r2SCAN+rVV10 predicts that Y2AsO in R-3m has a net moment of 0.00 μB/formula unit.
DFT-r2SCAN predicts that MgAg6In2 in P4_2/mnm, #136 has a total magnetic moment per formula unit of 0.00 μB.
DFT-r2SCAN predicts that LiCuS4 in P2_1/c, #14 has a total magnetic moment of 0.00 μB/formula unit.
DFT-PBEsol gives Mn4FeAl5 in P4/mmm, #123 (remark: other calculations of this phase find no net moment) a net magnetic moment of 8.33 μB per formula unit.
DFT-PBE predicts that C14 TiCr2 in P63/mmc has a magnetic moment of 0.00 μB per formula unit.
r2SCAN+D4 predicts that Pt13Te15 in R3m, #160 has a net magnetic moment of 0.00 μB per formula unit.
r2SCAN+rVV10 predicts that Sc3ZrCoRh3SbTe3 in Cm, #8 has a magnetic moment of 0.00 μB per formula unit.
DFT-HSE06 gives orthorhombic perovskite YbVO3 a magnetic moment of 1.0 μB/formula unit.
r2SCAN+rVV10 predicts that K2Na2BaSb2 in R-3m has a magnetic moment of 0.00 μB per formula unit.
DFT-r2SCAN gives Sr2TaMoO6 in P21/m a magnetic moment of 0.00 μB/formula unit.
rev-vdW-DF2 predicts that Mn2Cl2BrI in R3m, #160 (remark: other calculations of this phase find no net moment) has a magnetic moment of 10.00 μB/formula unit.
DFT-r2SCAN predicts that Pt3Fe3Co2 in P-4m2, #115 (remark: another spin order may be lower) has a total magnetic moment of 14.00 μB/formula unit.